Simulation summary

orthorhombic Sr2ScGaO5 by TASK → computed difference between the minimum direct gap and the fundamental gap with the TASK functional 0.00 eV